Compound, Symmetry, Method, Mean net atomic charge of Mg from Bader analysis [e], Mean net atomic charge of Pt from Bader analysis [e], Mean net atomic charge of Cu from Bader analysis [e], Mean net atomic charge of B from Bader analysis [e]
Mg2Pt4Cu2B, I4/mmm, r2SCAN, 1.65, -0.97, 0.14, 0.30